We ran DFT-HSE06 on MgHgO2 (No. 166) and found that its calculated band gap is 3.30 eV.
When Tl2Rh2US6 (No. 12) is calculated with DFT-HSE06, the calculated band gap is 1.26 eV.
We ran GW (G0W0 from PBEsol) on Mg4BeCdTe6 (Cm) and found that its calculated band gap is 3.21 eV.
We ran DFT-r2SCAN on MnPd3Al4 (No. 123) and found that its calculated band gap is 0.00 eV.